{"compound": "rubidium chromium fluoride Rb₂CrF₆", "space_group": "#139", "method": "PBE", "net moment [μB/atom]": 0.0}
{"compound": "LiCa₂Os₃ intermetallic", "space_group": "#194", "method": "r2SCAN", "net moment [μB/atom]": 0.0}
{"compound": "sodium manganese hydride NaMnH₃", "space_group": "#166", "method": "r2SCAN", "net moment [μB/atom]": 0.0}
{"compound": "calcium iron oxide CaFeO₂", "space_group": "#115", "method": "r2SCAN+rVV10", "net moment [μB/atom]": 0.0}
{"compound": "calcium mercury oxide CaHg₂O₂", "space_group": "#166", "method": "r2SCAN+rVV10", "net moment [μB/atom]": 0.0}
{"compound": "strontium gallium silicide Sr₂GaSi₃", "space_group": "#156", "method": "PBEsol", "net moment [μB/atom]": 0.0}
{"compound": "KCd3Cl7·4H2O", "space_group": "P21/m", "method": "r2SCAN+rVV10", "net moment [μB/atom]": 0.0}
{"compound": "potassium cadmium antimonide KCdSb", "space_group": "#62", "method": "r2SCAN+rVV10", "net moment [μB/atom]": 0.0}
{"compound": "La₃Ir₂PtGa₃ intermetallic", "space_group": "#189", "method": "r2SCAN", "net moment [μB/atom]": 0.0}
{"compound": "indium iodide InI₃", "space_group": "#14", "method": "r2SCAN+rVV10", "net moment [μB/atom]": 0.0}
{"compound": "PbBaBr₃Cl", "space_group": "#11", "method": "r2SCAN", "net moment [μB/atom]": 0.0}
{"compound": "barium chromium nitride Ba₂Cr₂N₅", "space_group": "#166", "method": "r2SCAN", "remark": "the magnetic order is undecided", "net moment [μB/atom]": 0.1}